DFT results

Cu5Zn (space group P4/mmm) | BLYP | density of states within about 0.2 eV of the Fermi level 0.288 states/eV per atom
YWN3 (space group R3c) | r2SCAN | hole mass (in the ab plane) 1.5 m_e | hole mass (along c) 1.5 m_e
Zn2Au4CuGe (space group R-3m) | r2SCAN | unscreened plasma energy of free electrons 7.20 eV | least unscreened plasma energy over polarisations 7.06 eV | lowest plasmon 11.94 eV | plasmonic quality −ε1/ε2 at 633 nm 0.78 | sunlight absorbed by an opaque piece 25 % | daylight through a 10 nm film 19 %
Ti6C5F (space group C2/m) | PBEsol | density of states within about 0.4 eV of the Fermi level 0.316 states/eV per atom
TlI2Br6 (space group C2/c) | r2SCAN+rVV10 | nearest neighbours (I–Br) 2.57 Å | nearest neighbours (Tl–Br) 2.65 Å
NaCmMo2O8 (space group I-4) | r2SCAN shifted to the HSE06 gap | onset of direct absorption at 1 per μm 4.87 eV | calculated onset above band gap 0.21 eV | onset of direct absorption at 10 per μm 5.06 eV | direct absorption at 589 nm 0.00 per μm | efficiency of an ideal solar cell 0.5 μm thick by direct absorption 0.0 %
Co4Lu2GdLaSi4 (space group Imm2) | LDA+U | density of states within about 0.4 eV of the Fermi level 0.817 states/eV per atom | spin polarisation near the Fermi level 5.04 % | largest spin moment on one atom 6.955 μB
AuCuO2 (space group I4_122) | r2SCAN | mean Bader charge (Cu) 1.01 e | mean Bader charge (Au) 0.88 e | mean Bader charge (O) -0.94 e
RuMnV (space group P3m1) | r2SCAN | plasma frequency 2.47 eV | rms Fermi velocity 2.38 ×10⁵ m/s | resistivity times mean free path 23.0 ×10⁻¹⁶ Ω m² | lowest plasma frequency 2.40 eV | highest plasma frequency 2.60 eV | resistivity times mean free path along best axis 20.0 ×10⁻¹⁶ Ω m²
MnCu3NaS4 (space group P-43m) | r2SCAN | mean Bader charge (Na) 0.85 e | mean Bader charge (Cu) 0.57 e | mean Bader charge (Mn) 1.15 e | mean Bader charge (S) -0.93 e
Gd3Al4CmO12 (space group Pm) | r2SCAN | sizes of spin moments (with spin-orbit coupling, Gd) 6.83 μB | sizes of spin moments (with spin-orbit coupling, Cm) 6.22 μB | net spin moment (with spin-orbit coupling) 0.14 μB per formula unit
Ba8Al10O41B12 (space group P-1), Dy_Ba, most favourable growth environment for this defect, position 2i, (x, y, z) = (0.3, 0.93, 0.85) | r2SCAN with HSE06 band edges | formation energy with Fermi level in mid gap -0.04 eV